SiGe7 (R3)
functional: GGA-PBEsol
remark: doubtful; metallic, and in good metals electrons carry most of the heat; the lattice part leaves out scattering by electrons, so may be too high
lattice thermal conductivity across the c axis at 300 K: 4.261 W/(m K)

TiPt3 (Pmmn)
functional: r2SCAN meta-GGA
colour CIELAB (L*): 81
colour CIELAB (a*): 0.00
colour CIELAB (b*): -4
colour CIELAB (C*): 4

a-SiNO (atomic ratio Si:N:O = 36.4:18.2:45.5), iron incorporated on the silicon site
functional: HSE06 hybrid DFT
remark: this method missed its lab check in oxides; a learned potential made the glass; HSE06 spreads holes too much in silica; often inside a band
standard deviation over sites of the vertical level above valence band (charge -1 to -2): 0.97 eV

VNiAs (Pnma), uniaxially strained by +2% along [100]
functional: PET-MAD-S 1.6 (machine-learned potential)
volume: 13 Å³/atom

Y3Sc2S7 (Cm)
functional: r2SCAN meta-GGA
daylight through a 10 nm film: 87 %
width of hyperbolic range: 0.65 eV
mean interband ε2 from 800 to 2500 nm: 3.2

Sr2Al2Si3 (C2/m)
functional: r2SCAN meta-GGA
reflectance (450 nm): 44 %
reflectance (550 nm): 43 %
reflectance (633 nm): 41 %
reflectance (650 nm): 41 %

TaPtAl (F-43m)
functional: GGA-PBEsol
lowest optical phonon at the zone centre (negative if imaginary): 183.2 cm⁻¹
birefringence (extraordinary less ordinary index): 0.000

Sr2Mg12Mn4Rh9Pd8 (P-3m1)
functional: r2SCAN+rVV10
exfoliation energy: 35.7 meV/Å²
exfoliation energy without the dispersion term: 27.6 meV/Å²